DFT results

According to r²SCAN, hexagonal In5Sr (space group P6/mmm) has a spread of SC gap Δ(k) over the FS, r2SCAN of 23 %, a clean-limit coherence length (r2SCAN) of 101 nm, a λ_L (clean limit, r2SCAN) of 51 nm, an electron–phonon coupling constant times mean square phonon energy in r2SCAN of 59 meV² and an Allen-Dynes logarithmic average frequency ω_ln calculated with the r2SCAN functional of 5.0 meV.